CuRu (P4mm, no. 99) by r²SCAN => conventional cell volume 76.12 Å³, number of formula units Z 3
PdIrHfSc (F-43m, no. 216) by BLYP+SOC => volume of the unit cell 295.6 Å³, number of atoms in the cell 16, volume per atom 18.48 Å³
Ta3La2Rb3O12 (R3m, no. 160) by r²SCAN => conventional cell volume (hexagonal axes) 901.2 Å³, number of atoms in the cell 60
RuAg2Br6 (R-3, no. 148) by DFT-LDA (remark: doubtful) => unit cell volume (hexagonal axes, Z = 3) 639.7 Å³, volume per atom 23.69 Å³